Cd$_{2}$SnSiP$_{4}$ in I$\bar{4}$ by r2SCAN + SOC -> intrinsic a-axis conductivity normalised by the relaxation time τ at 900 K 0.00049 ×10¹⁸ per Ω m s, σ$_{c}$/τ (undoped, 900 K) 0.00042 ×10¹⁸ per Ω m s
Zr2TiNi4Sb4 in I-42m by HSE06 + SOC -> intrinsic a-axis conductivity normalised by the relaxation time τ at 600 K 0.013 ×10¹⁸ per Ω m s, intrinsic a-axis conductivity normalised by the relaxation time τ at 900 K 0.22 ×10¹⁸ per Ω m s, σ$_{c}$/τ (undoped, 600 K) 0.0098 ×10¹⁸ per Ω m s, σ$_{c}$/τ (undoped, 900 K) 0.16 ×10¹⁸ per Ω m s
Hg$_{5}$Te$_{4}$Se in R3m by HSE06 + SOC -> intrinsic a-axis conductivity normalised by the relaxation time τ at room temperature 0.70 ×10¹⁸ per Ω m s, intrinsic a-axis conductivity normalised by the relaxation time τ at 600 K 1.9 ×10¹⁸ per Ω m s, intrinsic a-axis conductivity normalised by the relaxation time τ at 900 K 3.3 ×10¹⁸ per Ω m s
ZrSe$_{5}$ in Cmcm by r2SCAN + SOC (remark: The undoped crystal's own electrons and holes change the coefficient by 10 μV/K or more up to 10¹⁸ per cm³ at 300 K, up to 10¹⁹ at 600 K and up to 10²⁰ at 900 K, and the second set's often at heavier doping and lower temperature too. Those values, of which some even have their sign reversed, hang on the gap, and on giving electrons and holes the same relaxation time. r2SCAN usually makes a gap too narrow. HSE06 gives these bands a gap of 0.19 eV) -> σ$_{c}$/τ (undoped, 300 K) 0.44 ×10¹⁸ per Ω m s, σ$_{c}$/τ (undoped, 600 K) 3.7 ×10¹⁸ per Ω m s, σ$_{c}$/τ (undoped, 900 K) 8.9 ×10¹⁸ per Ω m s
Cu$_{2}$InGaS$_{4}$ in I$\bar{4}$2m by HSE06 + SOC -> intrinsic a-axis conductivity normalised by the relaxation time τ at 900 K 0.0010 ×10¹⁸ per Ω m s, σ$_{c}$/τ (undoped, 900 K) 0.00095 ×10¹⁸ per Ω m s
Sn5TeS4 in C2/m by r2SCAN + SOC (remark: The undoped crystal's own electrons and holes change the coefficient by 10 μV/K or more up to 10¹⁹ per cm³ at 300 K, up to 10¹⁹ at 600 K and up to 10²⁰ at 900 K, and the second set's often at heavier doping and lower temperature too. Those values hang on the gap, and on giving electrons and holes the same relaxation time. r2SCAN can close a real gap. HSE06 gives these bands no gap) -> intrinsic conductivity per relaxation time σ/τ at 600 K along the least conductive axis 4.0 ×10¹⁸ per Ω m s, intrinsic conductivity per relaxation time σ/τ at 900 K along the least conductive axis 8.4 ×10¹⁸ per Ω m s
ZnIr$_{2}$S$_{4}$ in Fd$\bar{3}$m by r2SCAN + SOC (remark: The undoped crystal's own electrons and holes change the coefficient by 10 μV/K or more up to 10¹⁸ per cm³ at 900 K, and the second set's often at heavier doping and lower temperature too. Those values hang on the gap, and on giving electrons and holes the same relaxation time. r2SCAN usually makes a gap too narrow. HSE06 gives these bands a gap of 2.13 eV) -> intrinsic electrical conductivity divided by the relaxation time at 900 K 0.013 ×10¹⁸ per Ω m s
Sr2Sb2O2Se3 in C2/m by r2SCAN + SOC (remark: The undoped crystal's own electrons and holes change the coefficient by 10 μV/K or more up to 10¹⁸ per cm³ at 900 K, and the second set's often at heavier doping and lower temperature too. Those values hang on the gap, and on giving electrons and holes the same relaxation time. r2SCAN usually makes a gap too narrow. HSE06 gives these bands a gap of 1.12 eV) -> conductivity-to-relaxation-time ratio (undoped, most conductive direction, 600 K) 0.0018 ×10¹⁸ per Ω m s, conductivity-to-relaxation-time ratio (undoped, most conductive direction, 900 K) 0.063 ×10¹⁸ per Ω m s, undoped electrical conductivity normalised by relaxation time τ (second principal axis, 600 K) 0.0017 ×10¹⁸ per Ω m s, undoped electrical conductivity normalised by relaxation time τ (second principal axis, 900 K) 0.058 ×10¹⁸ per Ω m s, intrinsic conductivity per relaxation time σ/τ at 600 K along the least conductive axis 0.00016 ×10¹⁸ per Ω m s, intrinsic conductivity per relaxation time σ/τ at 900 K along the least conductive axis 0.0057 ×10¹⁸ per Ω m s
Cu2ZnSiTe2Se2 in Fmm2 by r2SCAN + SOC (remark: The undoped crystal's own electrons and holes change the coefficient by 10 μV/K or more up to 10¹⁹ per cm³ at 600 K and up to 10¹⁹ at 900 K, and the second set's often at heavier doping and lower temperature too. Those values, of which some even have their sign reversed, hang on the gap, and on giving electrons and holes the same relaxation time. r2SCAN usually makes a gap too narrow. HSE06 gives these bands a gap of 0.85 eV) -> σ$_{c}$/τ (undoped, 300 K) 0.0021 ×10¹⁸ per Ω m s, σ$_{c}$/τ (undoped, 600 K) 0.12 ×10¹⁸ per Ω m s, σ$_{c}$/τ (undoped, 900 K) 0.64 ×10¹⁸ per Ω m s
GeP2Se6 in R3 by r2SCAN + SOC (remark: The undoped crystal's own electrons and holes change the coefficient by 10 μV/K or more up to 10¹⁸ per cm³ at 600 K and up to 10²⁰ at 900 K, and the second set's often at heavier doping and lower temperature too. Those values, of which some even have their sign reversed, hang on the gap, and on giving electrons and holes the same relaxation time. r2SCAN usually makes a gap too narrow. HSE06 gives these bands a gap of 1.01 eV) -> intrinsic electrical conductivity divided by the relaxation time at 600 K 0.032 ×10¹⁸ per Ω m s, intrinsic electrical conductivity divided by the relaxation time at 900 K 0.33 ×10¹⁸ per Ω m s
WCoB in Pnma by r2SCAN + SOC (remark: The undoped crystal's own electrons and holes change the coefficient by 10 μV/K or more up to 10²¹ per cm³ at 300 K, up to 10²¹ at 600 K and up to 10²¹ at 900 K, and the second set's often at heavier doping and lower temperature too. Those values, of which some even have their sign reversed, hang on the overlap, and on giving electrons and holes the same relaxation time. r2SCAN can close a real gap. HSE06 gives these bands no gap) -> intrinsic a-axis conductivity normalised by the relaxation time τ at room temperature 46 ×10¹⁸ per Ω m s, intrinsic a-axis conductivity normalised by the relaxation time τ at 600 K 52 ×10¹⁸ per Ω m s, intrinsic a-axis conductivity normalised by the relaxation time τ at 900 K 60 ×10¹⁸ per Ω m s, relaxation-time-normalized electrical conductivity of the undoped crystal parallel to the b axis at room temperature 99 ×10¹⁸ per Ω m s, relaxation-time-normalized electrical conductivity of the undoped crystal parallel to the b axis at 600 K 100 ×10¹⁸ per Ω m s, relaxation-time-normalized electrical conductivity of the undoped crystal parallel to the b axis at 900 K 110 ×10¹⁸ per Ω m s
Ti$_{2}$Ru$_{3}$As$_{2}$ in R3m by HSE06 + SOC -> intrinsic electrical conductivity divided by the relaxation time at 600 K 0.0011 ×10¹⁸ per Ω m s, intrinsic electrical conductivity divided by the relaxation time at 900 K 0.042 ×10¹⁸ per Ω m s
Cd2Zn2Te3Se in C2 by HSE06 + SOC -> intrinsic electrical conductivity divided by the relaxation time at 900 K 0.00026 ×10¹⁸ per Ω m s
NbRuP in Pnma by HSE06 + SOC -> intrinsic a-axis conductivity normalised by the relaxation time τ at room temperature 91 ×10¹⁸ per Ω m s, intrinsic a-axis conductivity normalised by the relaxation time τ at 600 K 91 ×10¹⁸ per Ω m s, intrinsic a-axis conductivity normalised by the relaxation time τ at 900 K 92 ×10¹⁸ per Ω m s, relaxation-time-normalized electrical conductivity of the undoped crystal parallel to the b axis at room temperature 100 ×10¹⁸ per Ω m s, relaxation-time-normalized electrical conductivity of the undoped crystal parallel to the b axis at 600 K 100 ×10¹⁸ per Ω m s, relaxation-time-normalized electrical conductivity of the undoped crystal parallel to the b axis at 900 K 100 ×10¹⁸ per Ω m s
lautite (CuAsS) in Pnma by HSE06 + SOC -> intrinsic electrical conductivity divided by the relaxation time at room temperature 2.9e-05 ×10¹⁸ per Ω m s, intrinsic electrical conductivity divided by the relaxation time at 600 K 0.023 ×10¹⁸ per Ω m s, intrinsic electrical conductivity divided by the relaxation time at 900 K 0.30 ×10¹⁸ per Ω m s
ScInSe$_{3}$ in Cmc2$_{1}$ by HSE06 + SOC -> intrinsic a-axis conductivity normalised by the relaxation time τ at 600 K 2.3e-05 ×10¹⁸ per Ω m s, intrinsic a-axis conductivity normalised by the relaxation time τ at 900 K 0.0029 ×10¹⁸ per Ω m s, relaxation-time-normalized electrical conductivity of the undoped crystal parallel to the b axis at 600 K 2.6e-05 ×10¹⁸ per Ω m s, relaxation-time-normalized electrical conductivity of the undoped crystal parallel to the b axis at 900 K 0.0023 ×10¹⁸ per Ω m s, σ$_{c}$/τ (undoped, 600 K) 4e-05 ×10¹⁸ per Ω m s, σ$_{c}$/τ (undoped, 900 K) 0.0048 ×10¹⁸ per Ω m s